Computed values

Task: estimate the HSE06 with spin-orbit coupling result for La2PtBiSb in #187.
Answer: ΔkW of the Weyl points nearest EF (HSE06) 0.00 Å⁻¹ and log₁₀ of the HSE06 free-electron density n (cm⁻³) at 300 K 18.7